Calculated properties

At the DFT-r2SCAN level, a-Hf0.9Zr0.1O2 (remark: a learned potential made the glass) shows a static dielectric constant of 22.156. At the DFT-r2SCAN level, a-Zn0.74Al0.18In0.08O1.13 (remark: a learned potential made the glass) shows a static dielectric constant of 10.942. At the DFT-r2SCAN level, amorphous Al68Mg32 oxynitride with 18% N (remark: a learned potential made the glass) shows a static dielectric constant of 10.073. At the DFT-r2SCAN level, a-Ta0.5Ti0.26Hf0.24O2.25 (remark: a learned potential made the glass) shows a static dielectric constant of 21.970. At the DFT-r2SCAN level, a-H38O10Si52 (1.826 g/cc) (remark: a learned potential made the glass) shows a static dielectric constant of 7.415. At the DFT-r2SCAN level, amorphous Ge25As9Se66 (remark: a learned potential made the glass) shows a static dielectric constant of 9.34. According to DFT-r2SCAN, a-Ag15Ge27S58 (remark: a learned potential made the glass) has a static dielectric constant of 10.5. According to DFT-r2SCAN, a-In0.86Zn0.14O1.43 (remark: a learned potential made the glass) has a static dielectric constant of 16.589. At the DFT-r2SCAN level, a-Zr0.51Hf0.35Zn0.14O1.86 (remark: a learned potential made the glass) shows a static dielectric constant of 20.344. According to DFT-r2SCAN, a-Sn0.74Hf0.26O2 (remark: a learned potential made the glass) has a static dielectric constant of 15.206. According to DFT-r2SCAN, amorphous Al63Ta37 oxide (remark: a learned potential made the glass) has a static dielectric constant of 10.361. According to DFT-r2SCAN, a-Al0.5Si0.5OxNy (N/(N+O) = 0.07) (remark: a learned potential made the glass) has a static dielectric constant of 6.24. According to DFT-r2SCAN, a-Al0.72Hf0.12Zr0.09Y0.07O1.605 (remark: a learned potential made the glass) has a static dielectric constant of 11.781. According to DFT-r2SCAN, a-In0.59Sn0.24Si0.17O1.705 (remark: a learned potential made the glass) has a static dielectric constant of 13.337. At the DFT-r2SCAN level, a-Al0.52Mg0.24Zr0.24O1.5 (remark: a learned potential made the glass) shows a static dielectric constant of 13.805. According to DFT-r2SCAN, a-Hf0.46Zr0.4Al0.14O1.93 (remark: a learned potential made the glass) has a static dielectric constant of 20.593. According to DFT-r2SCAN, a-Al0.55La0.32Si0.13O1.565 (remark: a learned potential made the glass) has a static dielectric constant of 14.221. At the DFT-r2SCAN level, a-Zn0.49In0.24Sn0.14Ga0.13O1.325 (remark: a learned potential made the glass) shows a static dielectric constant of 13.3. According to DFT-r2SCAN, a-Ge19Si44Te37 (remark: a learned potential made the glass) has a static dielectric constant of 15.675. According to DFT-r2SCAN, a-As15Sb38Se47 (remark: a learned potential made the glass) has a static dielectric constant of 27.235. According to DFT-r2SCAN, a-Nb0.5Ta0.5O2.5 (remark: a learned potential made the glass) has a static dielectric constant of 23.4. At the DFT-r2SCAN level, a-Sn0.28Zn0.27In0.23Mg0.22O1.395 (remark: a learned potential made the glass) shows a static dielectric constant of 14.517. At the DFT-r2SCAN level, a-Ge26S74 (remark: a learned potential made the glass) shows a static dielectric constant of 5.620. At the DFT-r2SCAN level, a-C0.51H0.28Si0.21 (2.037 g/cc) (remark: a learned potential made the glass) shows a static dielectric constant of 10.556.